Calculated properties

* AgBi3O10P2 [P1, #1], holes: HSE06 + SOC S at carrier concentration 1e+18 cm⁻³ and T = 600 K 734 μV/K, S at carrier concentration 1e+19 cm⁻³ and T = 600 K 535 μV/K, S at carrier concentration 1e+20 cm⁻³ and T = 600 K 337 μV/K, S at carrier concentration 1e+21 cm⁻³ and T = 600 K 143 μV/K
* AlAuTe [C2/m, #12], electrons in the conduction band: r2SCAN + SOC (remark: The undoped crystal's own electrons and holes change the coefficient by 10 μV/K or more up to 10²¹ per cm³ at 300 K, up to 10²¹ at 600 K and up to 10²¹ at 900 K, and the second set's often at heavier doping and lower temperature too. Those values hang on the overlap, and on giving electrons and holes the same relaxation time. r2SCAN can close a real gap. HSE06 gives these bands no gap) S at carrier concentration 1e+18 cm⁻³ and T = 600 K -13 μV/K, S at carrier concentration 1e+19 cm⁻³ and T = 600 K -14 μV/K, S at carrier concentration 1e+20 cm⁻³ and T = 600 K -22 μV/K, S at carrier concentration 1e+21 cm⁻³ and T = 600 K -49 μV/K